compound  symmetry  functional  remark  ΔE_mix vs. Cm MgCd3SeTe3 and Cm MgHg3SeTe3 [meV/atom]
MgCdHg2SeTe3  Cm  HSE06 hybrid DFT  doubtful: it includes the strain energy of another functional's geometry  -4.231